First-principles data

Crystal & Space group & Functional & Result \\
\hline
Au₈Zn₂Al₃ & #65 & DFT (r2SCAN) & ρλ product along the least favorable axis 14.5 ×10⁻¹⁶ Ω m² \\
Sr₂CuZrSe₅ & #36 & r²SCAN+rVV10 & ρλ product along the least favorable axis 247 ×10⁻¹⁶ Ω m² \\
Y₂Ru₂Sn & #71 & DFT (r2SCAN) & ρλ product along the least favorable axis 18.7 ×10⁻¹⁶ Ω m² \\
Mg₂MnNbN₄ & #10 & DFT (r2SCAN) & ρλ product along the least favorable axis 46.2 ×10⁻¹⁶ Ω m²; transport spin polarization 10 % \\
NbMoCo6 & P-6m2 & DFT (r2SCAN) & ρλ product along the least favorable axis 22.3 ×10⁻¹⁶ Ω m²; transport spin polarization -55 % \\
Ba3Sr7In4 & C2/m & DFT (r2SCAN) & ρλ product along the least favorable axis 116 ×10⁻¹⁶ Ω m²; transport spin polarization -98 % \\
TaNb₂Fe & #139 & DFT (r2SCAN) & ρλ product along the least favorable axis 18.1 ×10⁻¹⁶ Ω m² \\
Sc₂NiSi₂ & #127 & DFT (r2SCAN) & ρλ product along the least favorable axis 34.3 ×10⁻¹⁶ Ω m² \\